Simulation summary

PtNiTa (space group I4mm) by r2SCAN → unit cell volume 87.60 Å³, number of formula units Z 2